Computed values

formula  space group  system  functional  remark  result
MgAg3Zn2  P4/mmm  -  DFT-r2SCAN  -  volume 16.3 Å³ per atom
Fe5Ir  Cmmm  -  DFT-r2SCAN  -  lowest zone-center optical phonon frequency (negative if imaginary) 146.4 cm⁻¹
Ag7In2Ga2  C2/m  -  DFT-r2SCAN  -  worst-axis resistivity scaling figure of merit ρ0 × λ 16.6 ×10⁻¹⁶ Ω m²
MoNiPd4  P2/m  -  DFT-r2SCAN  -  ε″ (interband, 0.5 eV) 132; ε″ (interband, 0.75 eV) 93; ε″ (interband, 1 eV) 62; ε″ (interband, 1.25 eV) 48; ε″ (interband, 1.5 eV) 43; ε″ (interband, 2 eV) 31
HfHSeI  R3m  -  r2SCAN+rVV10 shifted to the HSE06 gap  -  n⊥c (λ = 589 nm) 3.10; real part of the refractive index for E ∥ c at 589 nm 2.89
VNi5Zn2  I4/mmm  -  DFT-r2SCAN  -  unscreened free-carrier plasma energy ħω_p 2.99 eV; minimum unscreened ħω_p over polarizations 2.82 eV; ħω of the lowest plasmon 12.53 eV; negative of the ratio of the real to the imaginary part of the permittivity at 633 nm 0.21; solar absorptance of an opaque sample 33 %; T_vis of a 10 nm film 11 %
HfZrTi2C2N2  C2/m  -  DFT-r2SCAN  -  lattice parameter a 20.66 angstrom; b-axis length 3.163 angstrom; c lattice constant 5.474 angstrom; ρ_calc 7.783 g/cc; avg. NN distance rNN 2.182 angstrom; angle between the a and c axes of the conventional cell 95.05 deg
cubic perovskite SrCoO3  -  j: 1.05, double counting: following, bands: r2scan, kelvin: 600  r2SCAN+DMFT at 600 K with J = 1.05 eV  -  magnetic-ion character at the poorer band edge in DMFT, set to 0 if gapless or if a wide band determines the gap 0.00 %
MgCr3Am4O12  P-1  -  r2SCAN+U  -  Bader partial charge averaged over Mg sites 1.75 e; Bader partial charge averaged over Cr sites 1.87 e; Bader partial charge averaged over Am sites 2.13 e; Bader partial charge averaged over O sites -1.32 e
Co6OF11  Amm2  -  r2SCAN+U  -  energy above hull (E_hull) 23 meV/atom; ρ_calc 4.66 g/cc
SnTi2S6  C2/m  -  revTPSS  doubtful: it includes the strain energy of another functional's geometry  formation enthalpy -1.01 eV atom⁻¹
Cd4S3Te  Amm2  -  DFT-PBEsol  -  lowest zone-center optical phonon frequency (negative if imaginary) 27.50 cm⁻¹
Fe5Co2  I4/mmm  -  DFT-r2SCAN  -  volume 11.5 Å³ per atom
C16H14Cl2O3  P21  -  r2SCAN+rVV10  -  Cl 3p PDOS per atom integrated over occupied states 5.1; centre of gravity of the occupied Cl 3p states with respect to the top of the valence band -3.50 eV
Fe4NiPt4  I4/mmm  -  DFT-r2SCAN  -  ε″ (interband, 3 eV) 17; ε″ (interband, 5 eV) 6.5
Sr2TiNbO6  Fm-3m  -  DFT-HSE06  doubtful: it includes the strain energy of another functional's geometry  formation enthalpy -3.14 eV atom⁻¹
InHfF5  P21/c  -  DFT-r2SCAN  -  calculated energy gap 3.52 eV
V2Cr3Si3  Ibam  (010) surface  DFT-r2SCAN  -  γ_surf 2.08 J/m2
Hg2Zn5S5Se2  R3m  -  SG4  doubtful: it includes the strain energy of another functional's geometry  formation enthalpy -0.51 eV atom⁻¹
MgCu2In2S5  P1  -  DFT-PBEsol  -  volume 21.1 Å³ per atom
K2HfWO6  Fm-3m  -  DFT-PBEsol  doubtful  reciprocal of the direction-averaged inverse hole effective mass 1.562 m0
YSc2AlN4  R-3m  biaxial ε∥ = +1.6%, (10-10) plane  DFT-HSE06  without LO-TO splitting  highest-frequency Γ mode without LO–TO splitting 691 cm⁻¹
antiferroelectric KCN  -  -  DFT-PBEsol  -  lowest zone-center optical phonon frequency (negative if imaginary) 54.47 cm⁻¹
CuMgVO4  Cmcm  copper-on-magnesium antisite (Cu(Mg)), under the most favorable growth conditions for the defect  r2SCAN with HSE06 band edges  -  defect formation enthalpy with the Fermi energy at midgap 0.17 eV
Sr6N3Br2Cl  P-3m1  -  DFT-r2SCAN  -  average electron effective mass 0.57 m0
non-crystalline Ge-Se-Ga-As (31 at.% Se, 12 at.% Ga and 11 at.% As, balance Ge)  -  -  r2SCAN+rVV10  a learned potential made the glass  specific heat capacity in the harmonic approximation at 500 K 0.328 J/g·K; specific heat capacity in the harmonic approximation at 600 K 0.330 J/g·K
Cs2SnTeS2  C2/m  -  r2SCAN+rVV10 shifted to the HSE06 gap  -  long-wavelength index of refraction 2.10; ion-clamped dielectric constant 4.40; RI at 589 nm 2.23; long-wavelength birefringence 0.288; Δn at 589 nm 0.412; threshold energy for direct absorption of 1 per micrometer 2.85 eV
NbON  Fdd2  -  DFT-r2SCAN  -  electric field gradient (EFG) Vzz at niobium nuclei -7.20 ×10²¹ V/m²; Nb quadrupolar asymmetry parameter ηQ 0.46; unsigned quadrupole coupling constant (QCC) of Nb 55.7 MHz; highest NQR transition frequency for Nb 9.12 MHz; electric field gradient (EFG) Vzz at oxygen nuclei -3.34 ×10²¹ V/m²; O quadrupolar asymmetry parameter ηQ 0.67
Ag2Ga2Se3S  C2  S vacancy  r2SCAN with HSE06 band edges  -  luminescence band width at 300 K for capture of a hole by the defect with charge -1 0.26 eV
TlCdBr3  Pnma  -  r2SCAN+rVV10  -  centre of gravity of the occupied Br 4p states with respect to the top of the valence band -1.92 eV
NiPdPtIn  F-43m  -  DFT-r2SCAN  -  real permittivity ε′ at 633 nm -0.74; Im(ε) at 633 nm 14
CaBiO3  R3  -  GW (G0W0 from r2SCAN)  -  calculated direct band gap 3.49 eV; Z_VBM 0.75; QP renormalization factor Z_CBM 0.77; bandgap calculated with spin–orbit coupling (SOC) 3.21 eV; calculated minimum direct band gap with spin-orbit coupling 3.48 eV